Calculated properties

Formula; Symmetry; Functional; Remark; Result
InAs0.4375P0.5625/In0.25Al0.75As on InP(110); -; HSE06 with spin–orbit coupling; -; "CBO (In0.25Al0.75As relative to InAs0.4375P0.5625) 0.625 eV; VBO (InAs0.4375P0.5625 relative to In0.25Al0.75As) 0.168 eV; calculated Eg(InAs0.4375P0.5625) 0.919 eV; calculated Eg(In0.25Al0.75As) 1.713 eV"
Al2Si2O7; C2/m; DFT (PBEsol); without LO-TO splitting; top zone-centre optical mode 1216 cm-1